compound; space group; functional; result
tetragonal Ti3Ru2; #123; r²SCAN; "energy above hull 25 meV/atom; cohesive energy 5.99 eV/atom; states at Fermi level 0.63 per eV per atom; unenhanced Sommerfeld coefficient 7.45 mJ/(mol K²); density 7.69 g/cm³"
tetragonal Ir2FeSi; #123; r²SCAN; "energy above hull 77 meV/atom; cohesive energy 6.31 eV/atom; states at Fermi level 0.32 per eV per atom; unenhanced Sommerfeld coefficient 3.04 mJ/(mol K²); density 14.66 g/cm³; formation energy with spin-orbit coupling -0.390 eV/atom"
tetragonal Cu5Ag2; #139; r²SCAN; "energy above hull 59 meV/atom; cohesive energy 3.54 eV/atom; states at Fermi level 0.28 per eV per atom; unenhanced Sommerfeld coefficient 4.62 mJ/(mol K²); density 9.63 g/cm³"
Sr2Ag7Sn; P-4m2; r²SCAN; "energy above hull 100 meV/atom; cohesive energy 2.88 eV/atom; states at Fermi level 0.37 per eV per atom; unenhanced Sommerfeld coefficient 8.7 mJ/(mol K²); density 7.34 g/cm³; formation energy with spin-orbit coupling -0.181 eV/atom"
HfZrCuGe4; Cmcm; r²SCAN; "energy above hull 2 meV/atom; cohesive energy 5.00 eV/atom; states at Fermi level 0.26 per eV per atom; unenhanced Sommerfeld coefficient 4.34 mJ/(mol K²); density 8.69 g/cm³; formation energy with spin-orbit coupling -0.504 eV/atom"
monoclinic Ba3Pd4Sn2; #12; r²SCAN; "energy above hull 80 meV/atom; cohesive energy 3.92 eV/atom; states at Fermi level 0.57 per eV per atom; unenhanced Sommerfeld coefficient 12.06 mJ/(mol K²); density 6.86 g/cm³; formation energy with spin-orbit coupling -0.686 eV/atom"
CrPd4PtP; P4/mmm; r²SCAN; "energy above hull 31 meV/atom; cohesive energy 4.55 eV/atom; states at Fermi level 0.43 per eV per atom; unenhanced Sommerfeld coefficient 7.14 mJ/(mol K²); density 11.2 g/cm³; formation energy with spin-orbit coupling -0.400 eV/atom"
tetragonal CaCo4Sn6; #121; r²SCAN; "energy above hull 42 meV/atom; cohesive energy 3.79 eV/atom; states at Fermi level 0.42 per eV per atom; unenhanced Sommerfeld coefficient 10.8 mJ/(mol K²); density 7.92 g/cm³; formation energy with spin-orbit coupling -0.107 eV/atom"
tetragonal Ti2TaPt; #131; r²SCAN; "energy above hull 0.0 meV/atom; cohesive energy 6.40 eV/atom; states at Fermi level 0.67 per eV per atom; unenhanced Sommerfeld coefficient 6.28 mJ/(mol K²); density 11.98 g/cm³; formation energy with spin-orbit coupling -0.657 eV/atom"
Sr2AlTe4; P21/m; r²SCAN+rVV10; "energy above hull 58 meV/atom; cohesive energy 3.84 eV/atom; states at Fermi level 0.06 per eV per atom; unenhanced Sommerfeld coefficient 0.98 mJ/(mol K²); density 5.08 g/cm³; formation energy with spin-orbit coupling -1.309 eV/atom"
monoclinic Ti6In2O; #12; r²SCAN; "energy above hull 0.0 meV/atom; cohesive energy 4.81 eV/atom; states at Fermi level 0.47 per eV per atom; unenhanced Sommerfeld coefficient 10.08 mJ/(mol K²); density 6.03 g/cm³"
hexagonal Nb3AsSe3; #176; r²SCAN; "energy above hull 3 meV/atom; cohesive energy 5.21 eV/atom; states at Fermi level 0.53 per eV per atom; unenhanced Sommerfeld coefficient 8.68 mJ/(mol K²); density 6.44 g/cm³"
NbMnPd6; P4/mmm; r²SCAN; "energy above hull 0.0 meV/atom; cohesive energy 4.73 eV/atom; states at Fermi level 0.25 per eV per atom; unenhanced Sommerfeld coefficient 4.72 mJ/(mol K²); density 10.81 g/cm³"
monoclinic Ca3Al2Ge2; #12; r²SCAN; "energy above hull 85 meV/atom; cohesive energy 3.55 eV/atom; states at Fermi level 0.31 per eV per atom; unenhanced Sommerfeld coefficient 5.11 mJ/(mol K²); density 3.02 g/cm³"
cubic LuRh; #221; r²SCAN; "energy above hull 0.0 meV/atom; cohesive energy 5.90 eV/atom; states at Fermi level 0.32 per eV per atom; unenhanced Sommerfeld coefficient 1.52 mJ/(mol K²); density 12.46 g/cm³"
triclinic Ni3AlGe; #2; r²SCAN; "energy above hull 83 meV/atom; cohesive energy 4.63 eV/atom; states at Fermi level 0.32 per eV per atom; unenhanced Sommerfeld coefficient 3.80 mJ/(mol K²); density 7.84 g/cm³"
YMg11In; C2/m; r²SCAN; "energy above hull 52 meV/atom; cohesive energy 2.02 eV/atom; states at Fermi level 0.34 per eV per atom; unenhanced Sommerfeld coefficient 10.4 mJ/(mol K²); density 2.58 g/cm³"
tetragonal V2MnNi9; #123; r²SCAN; "energy above hull 21 meV/atom; cohesive energy 4.73 eV/atom; states at Fermi level 0.36 per eV per atom; unenhanced Sommerfeld coefficient 10.2 mJ/(mol K²); density 8.63 g/cm³"
tetragonal YbMo2Al4; #139; r²SCAN; "energy above hull 25 meV/atom; cohesive energy 4.32 eV/atom; states at Fermi level 0.99 per eV per atom; unenhanced Sommerfeld coefficient 16.31 mJ/(mol K²); density 6.57 g/cm³"
orthorhombic TiMnAl2; #63; r²SCAN; "energy above hull 149 meV/atom; cohesive energy 4.02 eV/atom; states at Fermi level 0.32 per eV per atom; unenhanced Sommerfeld coefficient 2.96 mJ/(mol K²); density 4.15 g/cm³"
tetragonal Cs3Pu2O7; #139; r²SCAN; "energy above hull 90 meV/atom; cohesive energy 4.87 eV/atom; states at Fermi level 0.27 per eV per atom; unenhanced Sommerfeld coefficient 7.6 mJ/(mol K²); density 7.36 g/cm³; formation energy with spin-orbit coupling -2.569 eV/atom"
hexagonal Y3PtAl3Sn2; #189; r²SCAN; "energy above hull 48 meV/atom; cohesive energy 4.80 eV/atom; states at Fermi level 0.44 per eV per atom; unenhanced Sommerfeld coefficient 9.36 mJ/(mol K²); density 6.57 g/cm³; formation energy with spin-orbit coupling -0.867 eV/atom"
hexagonal Sr2Ge (distrontium germanide); #194; r²SCAN; "energy above hull 84 meV/atom; cohesive energy 3.06 eV/atom; states at Fermi level 0.04 per eV per atom; unenhanced Sommerfeld coefficient 0.30 mJ/(mol K²); density 4.27 g/cm³"
orthorhombic Ti3Mn; #63; r²SCAN; "energy above hull 20 meV/atom; cohesive energy 4.36 eV/atom; states at Fermi level 0.78 per eV per atom; unenhanced Sommerfeld coefficient 7.40 mJ/(mol K²); density 5.00 g/cm³"